First-principles data

compound	case	theory	remark	vertical defect level above E$_v$, charge state +1 to 0 [eV]	vertical defect level below E$_c$, charge state +1 to 0 [eV]
a-Al$_2$SiO$_5$	substitutional La on the Al site (La$_{Al}$), mean of the individual site values	HSE06	this method missed its lab check; a learned potential made the glass; HSE06 spreads holes too much in silica	2.67	3.07